First-principles data

* orthorhombic LaAl (Pbcm): DFT-r2SCAN La 5d contribution to N(EF) in states per eV per La atom 0.37, La 4f contribution to N(EF) in states per eV per La atom 0.045, Al 3p contribution to N(EF) in states per eV per Al atom 0.13
* CsRb2AuO (P4/mmm): r2SCAN+rVV10 Au 5d contribution to N(EF) in states per eV per Au atom 0.00, O 2p contribution to N(EF) in states per eV per O atom 0.60
* hexagonal LaScZn4 (P6/mmm): DFT-r2SCAN La 5d contribution to N(EF) in states per eV per La atom 1.67, La 4f contribution to N(EF) in states per eV per La atom 0.087, Sc 3d contribution to N(EF) in states per eV per Sc atom 0.83, Zn 3d contribution to N(EF) in states per eV per Zn atom 0.012
* Cr2AlSi3 (P4mm): DFT-r2SCAN Cr 3d contribution to N(EF) in states per eV per Cr atom 0.68, Al 3p contribution to N(EF) in states per eV per Al atom 0.071, Si 3p contribution to N(EF) in states per eV per Si atom 0.053